First-principles data

formula	space group	system	functional	remark	result
AmOF	R3̄m	-	r²SCAN	-	F 2p PDOS per atom integrated over occupied states 5.5; F 2p-band center vs. VBM (occupied states) -6.12 eV
SrZnIn	P6̄m2	-	r²SCAN	-	N_4d(EF) of Sr in states/(eV·Sr atom) 0.56; N_3d(EF) of Zn in states/(eV·Zn atom) 0.006; N_5s(EF) of In in states/(eV·In atom) 0.016; N_5p(EF) of In in states/(eV·In atom) 0.50
CsOsO3N	Pnma	-	r²SCAN	-	electron effective mass along [010] 3.0 m_0; effective mass of electrons along the crystallographic c axis 3.4 m_0; effective electron mass in the a direction 4.6 m_0
YC₂	C2/m	-	r²SCAN	-	imaginary dielectric function ε2 (interband only) at 3 eV 7.4; imaginary dielectric function ε2 (interband only) at 5 eV 5.4
Mo₃SnS₄Se₄	P3m1	P replacing S (site 2 of 4), 1 in 12	r²SCAN+rVV10	-	ΔE_sub 1.51 eV
LaGdO₃	P2/c	-	r²SCAN	doubtful	directional harmonic mean hole mass ⟨1/mh*⟩⁻¹ 2.148 m_0
Ac₄N₂Te₃	C2/m	-	r²SCAN	-	electron band mass 0.50 m_0
FeZrCl6	P-31c	-	r²SCAN+rVV10	-	bulk elastic modulus 17 GPa
C₃H₁₉NNa₂O₁₂P₂	P1̄	-	r²SCAN+rVV10 shifted to the HSE06 gap	-	refractive index at 589 nm in a direction 40° from the b axis 1.56; index of refraction at 589 nm for light polarized 18° from the c-axis 1.57; index of refraction at 589 nm along a principal axis tilted 22° from a 1.58
K2VSe2S	P-1	-	r²SCAN+rVV10	-	theoretical smallest direct band-gap energy Eg,dir 0.99 eV
Yb₂Cd(BO₃)₂	C2/m	-	r²SCAN	-	cell volume per atom 11.5 Å3/atom
K₂InGa₃I₆	C2/m	-	r²SCAN+rVV10	-	E_hull 116 meV/atom; atomisation energy per atom 2.62 eV/atom; crystallographic density Dx 4.19 g cm⁻³; heat of formation with spin-orbit effects included -0.747 eV/atom
CsFeUN3	P21/m	-	r²SCAN shifted to the HSE06 gap	-	theoretical onset energy in excess of the band gap Eg 0.00 eV; direct absorption onset at α = 10 μm⁻¹ 1.48 eV; direct-transition absorption coefficient α(589 nm) 27 per μm; ideal solar cell efficiency η (thickness L = 0.5 μm, direct absorption) 32.2 %
Cr₃IrN	Pm3̄m	-	r²SCAN	-	imaginary dielectric function ε2 (interband only) at 3 eV 20; imaginary dielectric function ε2 (interband only) at 5 eV 8.3
KYCuSe₃	P2₁/m	-	r²SCAN+rVV10	-	spectral extent of optical hyperbolicity 0.00 eV; average interband contribution to Im(ε) in the 800–2500 nm range 3.4
GdCu₂Sn₂	P4/nmm	(100) surface, outermost layer GdCu₂Sn₂, subsurface GdCu₂Sn₂	r²SCAN	-	electron work function 4.22 eV
rocksalt SnTe	Fm3̄m	conduction-band electrons	r²SCAN+SOC	The undoped crystal's own electrons and holes change the coefficient by 10 μV/K or more up to 10¹⁸ per cm³ at 300 K, up to 10¹⁹ at 600 K and up to 10²⁰ at 900 K, and the second set's often at heavier doping and lower temperature too. Those values, of which some even have their sign reversed, hang on the gap, and on giving electrons and holes the same relaxation time. r2SCAN usually makes a gap too narrow. HSE06 gives these bands a gap of 0.06 eV	Seebeck coefficient α for a doping density of 1e+18/cm³ at 600 K 56 μV K⁻¹; Seebeck coefficient α for a doping density of 1e+19/cm³ at 600 K -120 μV K⁻¹; Seebeck coefficient α for a doping density of 1e+20/cm³ at 600 K -228 μV K⁻¹; Seebeck coefficient α for a doping density of 1e+21/cm³ at 600 K -121 μV K⁻¹
Ta₂Pd₃Se₈	Pbam	Pd vacancy defect, site 2a at 0 0 0	r²SCAN with HSE06 band edges	-	zero-phonon transition energy for electron capture by the q = +1 defect 0.68 eV; lattice reorganization energy λ (e⁻ capture, initial q = +1) 0.31 eV; mean energy of the phonons coupled to electron capture by a center of charge +1 17 meV; lower bound on the HR factor for electron capture at charge +1 17.7; classical activation energy for non-radiative electron capture by a centre of charge +1 0.11 eV; vertical emission energy for radiative electron capture by the +1 state 0.37 eV
Cu₆SnWS₈	F4̄3m	hole carriers	HSE06+SOC	-	Seebeck coefficient α for a doping density of 1e+18/cm³ at 300 K 626 μV K⁻¹; Seebeck coefficient α for a doping density of 1e+19/cm³ at 300 K 428 μV K⁻¹; Seebeck coefficient α for a doping density of 1e+20/cm³ at 300 K 234 μV K⁻¹; Seebeck coefficient α for a doping density of 1e+21/cm³ at 300 K 77 μV K⁻¹
Ca₂MnO₃	Immm	+3.6% uniaxial strain along [010]	PBEsol+DMFT	-	maximum long-time d-shell magnetic moment in the paramagnetic phase 4.864 μ_B; maximum equal-time d-shell moment 4.877 μ_B
Pd₁₂ZnSb₃	P4/mmm	-	r²SCAN	-	elastic stiffness C11 223 GPa; elastic stiffness C12 128 GPa; elastic stiffness C13 135 GPa; elastic stiffness C33 206 GPa; elastic stiffness C44 65.6 GPa; elastic stiffness C66 53.8 GPa
Cu2FeSnS4	P-42m	-	r²SCAN	-	average phonon wavenumber 199 1/cm; Debye characteristic temperature from the first moment of the phonon spectrum 382 K; width of the largest phonon bandgap 74 1/cm; zero-point vibrational energy 37.1 meV/atom; isochoric specific heat capacity (298 K) 0.423 kJ/(kg K)
C₂₄H₂₀O₄	P2₁/c	-	LDA	-	theoretical bandgap 0.42 eV
Ti4SiAsN2	P-6m2	-	r²SCAN	-	imaginary dielectric function ε2 (interband only) at 0.5 eV 61; imaginary dielectric function ε2 (interband only) at 0.75 eV 45; imaginary dielectric function ε2 (interband only) at 1 eV 37; imaginary dielectric function ε2 (interband only) at 1.25 eV 35; imaginary dielectric function ε2 (interband only) at 1.5 eV 24; imaginary dielectric function ε2 (interband only) at 2 eV 28